Calculated properties

Compound, Space group, Case, Functional, Calculated band gap in the photodiode [eV]
zircon-type ScAsO4, I41/amd, "wavelength: 193, thickness: 1000, diameter: 30, bias: 2, gap: G0W0, bands: semilocal", "G0W0@r²SCAN, with r²SCAN's spin-orbit correction", 6.88
FeGeSi, Cmce, "wavelength: 940, thickness: 600, diameter: 5, bias: 1.2, gap: HSE06, bands: hse06", "HSE06, with r²SCAN's spin-orbit correction", 1.20
Li8TiS6, P63cm, -, "HSE06, without spin-orbit coupling", 3.48